{"formula": "bcc Mo(110)/monoclinic Ta2O5(110)", "xc": "r2SCAN+rVV10", "remark": "this method failed a lab check: work of separation", "work of separation per unit area [J m-2]": 1.63}
{"formula": "rhombohedral PtTe(0001)/cubic CoAl(111)", "xc": "r2SCAN+rVV10", "work of separation per unit area [J m-2]": 2.77, "shortest nearest-neighbour distance across the interface [angstrom]": 2.60, "Φ(PtTe) − Φ(CoAl) [eV]": 0.309}
{"formula": "cubic GaAs(110)/rhombohedral KLaS2(10-14)", "xc": "r2SCAN+rVV10", "work of separation per unit area [J m-2]": 0.439, "shortest nearest-neighbour distance across the interface [angstrom]": 2.38, "interfacial dipole energy [eV]": 1.38}
{"formula": "tetragonal TiAlN2(001) [rock salt (100)]/rock-salt LiF(100), fit 2", "xc": "r2SCAN+rVV10", "remark": "this method failed a lab check: work of separation", "work of separation per unit area [J m-2]": 0.391}
{"formula": "cubic ErNiSb(110)/cubic BP(110)", "xc": "r2SCAN+rVV10", "work of separation per unit area [J m-2]": 2.18, "shortest nearest-neighbour distance across the interface [angstrom]": 2.16, "interfacial dipole energy [eV]": -1.69}
{"formula": "cubic SrO(100)/defect chalcopyrite ZnAl2Te4(100)", "xc": "r2SCAN+rVV10", "work of separation per unit area [J m-2]": 0.230, "shortest nearest-neighbour distance across the interface [angstrom]": 2.19, "interfacial dipole energy [eV]": -1.33}
{"formula": "rhombohedral HgIn(10-14)/orthorhombic AlGaN2(110) [wurtzite (10-10)], fit 2", "xc": "r2SCAN+rVV10", "remark": "this method failed a lab check: work of separation", "work of separation per unit area [J m-2]": 1.26}
{"formula": "cubic KCl(110)/rhombohedral Sr2NI(10-14)", "xc": "r2SCAN+rVV10", "work of separation per unit area [J m-2]": 0.317, "shortest nearest-neighbour distance across the interface [angstrom]": 2.97, "interfacial dipole energy [eV]": -0.756}
{"formula": "hexagonal WSe2(0001)/orthorhombic BaTiO3(100)", "xc": "r2SCAN+rVV10", "work of separation per unit area [J m-2]": 0.51, "shortest nearest-neighbour distance across the interface [angstrom]": 2.94, "interfacial dipole energy [eV]": -0.37}
{"formula": "cubic SrCl2(111)/trigonal SrMg2Bi2(0001)", "xc": "r2SCAN+rVV10", "work of separation per unit area [J m-2]": 0.591, "shortest nearest-neighbour distance across the interface [angstrom]": 2.48, "interfacial dipole energy [eV]": -0.249}
{"formula": "orthorhombic PbBr2(001)/rhombohedral MoS2(0001)", "xc": "r2SCAN+rVV10", "work of separation per unit area [J m-2]": 0.25, "shortest nearest-neighbour distance across the interface [angstrom]": 3.30, "interfacial dipole energy [eV]": -0.06}
{"formula": "I4/mcm W2B(211) on Im-3m Ta(110)", "xc": "r2SCAN+rVV10", "work of separation per unit area [J m-2]": 6.05, "shortest nearest-neighbour distance across the interface [angstrom]": 2.24, "Φ(W2B) − Φ(Ta) [eV]": -0.11}
{"formula": "tetragonal Cu2WS4(001)/cubic LaN(100)", "xc": "r2SCAN+rVV10", "work of separation per unit area [J m-2]": 0.63, "shortest nearest-neighbour distance across the interface [angstrom]": 3.25, "interfacial dipole energy [eV]": 1.24}
{"formula": "orthorhombic FeAl3Si2(001)/orthorhombic BiInO3(110)", "xc": "r2SCAN+rVV10", "remark": "this method failed a lab check: work of separation", "work of separation per unit area [J m-2]": 3.17}
{"formula": "orthorhombic AuSn4(001)/trigonal Ge2Sb2Te5(0001)", "xc": "r2SCAN+rVV10", "remark": "this method failed a lab check: work of separation", "work of separation per unit area [J m-2]": 0.396}
{"formula": "Fm-3m NaCl(100) on I-42d CuInSe2(110)", "xc": "r2SCAN+rVV10", "work of separation per unit area [J m-2]": 0.30, "shortest nearest-neighbour distance across the interface [angstrom]": 2.70, "interfacial dipole energy [eV]": -1.38}
{"formula": "Cmc21 Bi2SiO5(100) on P-4m2 AlGaAs2(112) [zincblende (110)]", "xc": "r2SCAN+rVV10", "work of separation per unit area [J m-2]": 1.76, "shortest nearest-neighbour distance across the interface [angstrom]": 1.82}
{"formula": "rhombohedral NaHoS2(0001)/rhombohedral YOF(0001)", "xc": "r2SCAN+rVV10", "work of separation per unit area [J m-2]": 0.45, "shortest nearest-neighbour distance across the interface [angstrom]": 2.44, "interfacial dipole energy [eV]": -0.96}
{"formula": "hexagonal Nb4AlC3(0001)/monoclinic AlGa3N4(010) [wurtzite (11-20)]", "xc": "r2SCAN+rVV10", "remark": "this method failed a lab check: work of separation", "work of separation per unit area [J m-2]": 2.91}
{"formula": "tetragonal CuGaTe2(110)/cubic BaSnO3(100), fit 2", "xc": "r2SCAN+rVV10", "work of separation per unit area [J m-2]": 0.901, "shortest nearest-neighbour distance across the interface [angstrom]": 1.91, "interfacial dipole energy [eV]": 0.638}
{"formula": "R-3m SrCN2(01-12) on Pm-3m SrTiO3(110)", "xc": "r2SCAN+rVV10", "work of separation per unit area [J m-2]": 1.34, "shortest nearest-neighbour distance across the interface [angstrom]": 2.21, "interfacial dipole energy [eV]": -1.48}
{"formula": "cubic GaAs(110)/tetragonal AlInAs2(112) [zincblende (110)], fit 2", "xc": "r2SCAN+rVV10", "work of separation per unit interface area [J m-2]": 1.64, "smallest atom-to-atom distance between the two slabs [angstrom]": 2.46, "dipole at the interface [eV]": 0.09}
{"formula": "Li3PO4(110)/Ag(001) interface", "xc": "r2SCAN+rVV10", "remark": "this method failed a lab check: a work of adhesion's change between two substrates", "interface separation energy [J m-2]": 0.40, "min(W_sep, 2γ_metal) [J m-2]": 0.40, "equilibrium wetting angle θ_eq [deg]": 134}
{"formula": "trigonal HfS2(0001)/monoclinic MnPS3(001)", "xc": "r2SCAN+rVV10", "work of separation per unit area [J m-2]": 0.315, "shortest nearest-neighbour distance across the interface [angstrom]": 3.71, "interfacial dipole energy [eV]": 0.134}
{"formula": "rhombohedral Sr3P2O8(01-12)/half-Heusler TaRuSb(110)", "xc": "r2SCAN+rVV10", "work of separation per unit area [J m-2]": 1.03, "shortest nearest-neighbour distance across the interface [angstrom]": 2.03, "interfacial dipole energy [eV]": -1.83}
{"formula": "I4/m Ta4N5(001) on Fd-3m Lu2Ti2O7(100)", "xc": "r2SCAN+rVV10", "remark": "this method failed a lab check: work of separation", "work of separation per unit area [J m-2]": 1.65}
{"formula": "cubic RuS2(100)/tetragonal SnO(001)", "xc": "r2SCAN+rVV10", "work of separation per unit area [J m-2]": 1.36, "shortest nearest-neighbour distance across the interface [angstrom]": 2.65, "interfacial dipole energy [eV]": 1.14}
{"formula": "Ca(111) on B-ended ScB2(0001) (aluminium diboride structure)", "xc": "r2SCAN+rVV10", "interface separation energy [J m-2]": 3.45, "equilibrium wetting angle θ_eq [deg]": 0, "vertical distance across the interface [angstrom]": 1.91}
{"formula": "cubic InP(111)B/rhombohedral Sb2Te3(0001)", "xc": "r2SCAN+rVV10", "work of separation per unit area [J m-2]": 0.39, "shortest nearest-neighbour distance across the interface [angstrom]": 3.23, "interfacial dipole energy [eV]": 0.31}
{"formula": "hexagonal Hf2S(0001)/orthorhombic InVO4(010)", "xc": "r2SCAN+rVV10", "remark": "this method failed a lab check: work of separation", "work of separation per unit area [J m-2]": 4.22}
{"formula": "tetragonal TiAlN2(001) [rock salt (100)]/marcasite-type CuSe2(101)", "xc": "r2SCAN+rVV10", "work of separation per unit area [J m-2]": 1.99, "shortest nearest-neighbour distance across the interface [angstrom]": 2.55, "Φ(TiAlN2) − Φ(CuSe2) [eV]": -3.59}
{"formula": "tetragonal MnIr(101)/hexagonal WC(10-10)", "xc": "r2SCAN+rVV10", "work of separation per unit area [J m-2]": 4.97, "shortest nearest-neighbour distance across the interface [angstrom]": 1.99, "Φ(MnIr) − Φ(WC) [eV]": -0.530}